First-principles data

DyMg2Rh3 (P4/mmm, tetragonal) by r²SCAN -> unit cell volume (Z = 1) 98.22 Å³, volume per atom 16.37 Å³
zinc-blende magnesium selenide (F-43m, cubic) by PBE+D3 -> unit cell volume (Z = 4) 207.1 Å³